DFT results

Formula	Space group	System	Theory	Remark	Result
orthorhombic Cs₂Pt₃S₄	Fmmm	p-type transport	HSE06 + spin-orbit coupling	-	thermoelectric power at 600 K and a carrier density of 1e+18 cm⁻³ 684 μV K⁻¹; thermoelectric power at 600 K and a carrier density of 1e+19 cm⁻³ 486 μV K⁻¹; thermoelectric power at 600 K and a carrier density of 1e+20 cm⁻³ 295 μV K⁻¹; thermoelectric power at 600 K and a carrier density of 1e+21 cm⁻³ 130 μV K⁻¹
cubic Ca₂NH (calcium nitride hydride)	Fd3̄m	p-type transport	HSE06 + spin-orbit coupling	-	thermoelectric power at 600 K and a carrier density of 1e+18 cm⁻³ 835 μV K⁻¹; thermoelectric power at 600 K and a carrier density of 1e+19 cm⁻³ 636 μV K⁻¹; thermoelectric power at 600 K and a carrier density of 1e+20 cm⁻³ 438 μV K⁻¹; thermoelectric power at 600 K and a carrier density of 1e+21 cm⁻³ 243 μV K⁻¹
triclinic (UO₂)₂(C₂O₄)(OH)₂·2H₂O	P1̄	p-type transport	HSE06 + spin-orbit coupling	-	thermoelectric power at 600 K and a carrier density of 1e+18 cm⁻³ 748 μV K⁻¹; thermoelectric power at 600 K and a carrier density of 1e+19 cm⁻³ 549 μV K⁻¹; thermoelectric power at 600 K and a carrier density of 1e+20 cm⁻³ 351 μV K⁻¹; thermoelectric power at 600 K and a carrier density of 1e+21 cm⁻³ 152 μV K⁻¹
triclinic LiCdBO₃ (lithium cadmium borate)	P1̄	p-type transport	r²SCAN + spin-orbit coupling	-	thermoelectric power at 600 K and a carrier density of 1e+18 cm⁻³ 826 μV K⁻¹; thermoelectric power at 600 K and a carrier density of 1e+19 cm⁻³ 627 μV K⁻¹; thermoelectric power at 600 K and a carrier density of 1e+20 cm⁻³ 429 μV K⁻¹; thermoelectric power at 600 K and a carrier density of 1e+21 cm⁻³ 230 μV K⁻¹
Al2MoO6	P42/mnm	electrons	HSE06 + spin-orbit coupling	-	thermoelectric power at 600 K and a carrier density of 1e+18 cm⁻³ -610 μV K⁻¹; thermoelectric power at 600 K and a carrier density of 1e+19 cm⁻³ -413 μV K⁻¹; thermoelectric power at 600 K and a carrier density of 1e+20 cm⁻³ -222 μV K⁻¹; thermoelectric power at 600 K and a carrier density of 1e+21 cm⁻³ -80 μV K⁻¹
BaLa2ZnS5	I4/mcm	electrons	r²SCAN + spin-orbit coupling	-	thermoelectric power at 600 K and a carrier density of 1e+18 cm⁻³ -524 μV K⁻¹; thermoelectric power at 600 K and a carrier density of 1e+19 cm⁻³ -328 μV K⁻¹; thermoelectric power at 600 K and a carrier density of 1e+20 cm⁻³ -152 μV K⁻¹; thermoelectric power at 600 K and a carrier density of 1e+21 cm⁻³ -42 μV K⁻¹
orthorhombic ZnBeSe₂	Pna2₁	p-type transport	r²SCAN + spin-orbit coupling	-	thermoelectric power at 600 K and a carrier density of 1e+18 cm⁻³ 584 μV K⁻¹; thermoelectric power at 600 K and a carrier density of 1e+19 cm⁻³ 388 μV K⁻¹; thermoelectric power at 600 K and a carrier density of 1e+20 cm⁻³ 208 μV K⁻¹; thermoelectric power at 600 K and a carrier density of 1e+21 cm⁻³ 76 μV K⁻¹
rhombohedral YInSe₂	R3̄m	p-type transport	HSE06 + spin-orbit coupling	-	thermoelectric power at 600 K and a carrier density of 1e+18 cm⁻³ 402 μV K⁻¹; thermoelectric power at 600 K and a carrier density of 1e+19 cm⁻³ 213 μV K⁻¹; thermoelectric power at 600 K and a carrier density of 1e+20 cm⁻³ 73 μV K⁻¹
tetragonal Rb₃ZnH₅	I4/mcm	p-type transport	r²SCAN + spin-orbit coupling	-	thermoelectric power at 600 K and a carrier density of 1e+18 cm⁻³ 607 μV K⁻¹; thermoelectric power at 600 K and a carrier density of 1e+19 cm⁻³ 410 μV K⁻¹; thermoelectric power at 600 K and a carrier density of 1e+20 cm⁻³ 220 μV K⁻¹; thermoelectric power at 600 K and a carrier density of 1e+21 cm⁻³ 74 μV K⁻¹
SmH3	P-3c1	electrons	r²SCAN + spin-orbit coupling	The undoped crystal's own electrons and holes change the coefficient by 10 μV/K or more up to 10¹⁸ per cm³ at 300 K, up to 10¹⁹ at 600 K and up to 10¹⁹ at 900 K, and the second set's often at heavier doping and lower temperature too. Those values, of which some even have their sign reversed, hang on the gap, and on giving electrons and holes the same relaxation time. r2SCAN usually makes a gap too narrow. In the DFT code and without spin-orbit coupling, HSE06 gives these bands a gap of 0.43 eV	thermoelectric power at 600 K and a carrier density of 1e+18 cm⁻³ -1 μV K⁻¹; thermoelectric power at 600 K and a carrier density of 1e+19 cm⁻³ -179 μV K⁻¹; thermoelectric power at 600 K and a carrier density of 1e+20 cm⁻³ -115 μV K⁻¹
Sr2CdWO6	P21/c	electrons	r²SCAN + spin-orbit coupling	-	thermoelectric power at 600 K and a carrier density of 1e+18 cm⁻³ -762 μV K⁻¹; thermoelectric power at 600 K and a carrier density of 1e+19 cm⁻³ -564 μV K⁻¹; thermoelectric power at 600 K and a carrier density of 1e+20 cm⁻³ -367 μV K⁻¹; thermoelectric power at 600 K and a carrier density of 1e+21 cm⁻³ -179 μV K⁻¹
hexagonal BaCa₂In₆O₁₂	P6̄	p-type transport	HSE06 + spin-orbit coupling	-	thermoelectric power at 600 K and a carrier density of 1e+18 cm⁻³ 817 μV K⁻¹; thermoelectric power at 600 K and a carrier density of 1e+19 cm⁻³ 618 μV K⁻¹; thermoelectric power at 600 K and a carrier density of 1e+20 cm⁻³ 420 μV K⁻¹; thermoelectric power at 600 K and a carrier density of 1e+21 cm⁻³ 224 μV K⁻¹